Calculated properties

r²SCAN+U run on NiMnCr2O6 (space group R3), along: 0 0 1 finished: ideal tensile strength along the c axis = 39.2 GPa, elongation at peak tensile stress = 18 %